Calculated properties

Compound & Symmetry & Functional & Remark & Total spin moment [μB/formula unit] \\
\hline
Ni2Cu2Zn3Sn & Pn-3m & r²SCAN & - & 0.00 \\
NiPt$_{5}$Zn$_{4}$ & P4/mmm & BEEF-vdW & another spin order may be lower & 0.99 \\
C$_{2}$Hf$_{3}$S & P6$_{3}$/mmc & r²SCAN & - & 0.00 \\
CaTaCo5Ni5 & Cmm2 & SCAN & another spin order may be lower & 9.29 \\
AlNi$_{7}$ & P2/m & PBEsol & another spin order may be lower & 2.56 \\
tetragonal Ruddlesden-Popper Hf$_{2}$O$_{7}$Sr$_{3}$ & - & PBE & - & 0.00 \\
YCoB4 & Cmmm & r²SCAN & - & 0.00 \\
Y8FeGa2 & C2/m & r²SCAN & - & 1.97 \\
Co$_{3}$Fe$_{3}$Ni$_{2}$ & Fmmm & AM05 & another spin order may be lower & 13.66 \\
CaO$_{6}$Sn$_{2}$Sr & Pmmn & HSE06 & - & 0.00 \\
CrAl & Pm-3m & AM05 & not the ground state & 2.66 \\
K2NiF4-type Ca$_{2}$O$_{4}$Si & I4/mmm & r²SCAN0 & - & 0.00 \\
As$_{2}$K$_{5}$Ni & P6$_{3}$/mmc & PBE & another spin order may be lower & 1.02 \\
Fe$_{3}$Ge$_{4}$TiY$_{2}$ & C222 & r²SCAN & another spin order may be lower & 6.60 \\
K2Li2SiO4 & P-1 & r²SCAN & - & 0.00 \\
Ce2CoGe & Amm2 & r²SCAN & - & 0.00 \\